Calculated properties

## C10H18Cl4N4O2W (space group C2/c)
r2SCAN+rVV10 results
nearest-neighbour bond length d(N–H): 1.03 Å
nearest-neighbour bond length d(H–C): 1.08 Å
nearest-neighbour bond length d(N–C): 1.34 Å
nearest-neighbour bond length d(C–O): 1.42 Å
nearest-neighbour bond length d(N–W): 2.14 Å
nearest-neighbour bond length d(W–Cl): 2.35 Å

## alpha-Al2O3 (space group R-3c), ion: Cu, by: interstitial, directions: 1
r2SCAN (on a learned potential's structures, which DFT didn't relax again where its forces were small, with any size correction from that potential's own relaxations) results
interstitial Cu migration barrier along the lowest-energy path: 1.80 eV

## Hg3Se2Te (space group Imm2)
PBEsol results
lowest zone-center optical phonon frequency (negative if imaginary): 20.53 cm^-1

## Pd4Au2Bi3 (space group C2/m)
r²SCAN results
orbital-resolved DOS at E_F for Pd 4d (eV⁻¹ per Pd atom): 0.18
orbital-resolved DOS at E_F for Au 5d (eV⁻¹ per Au atom): 0.062
orbital-resolved DOS at E_F for Bi 6s (eV⁻¹ per Bi atom): 0.042
orbital-resolved DOS at E_F for Bi 6p (eV⁻¹ per Bi atom): 0.37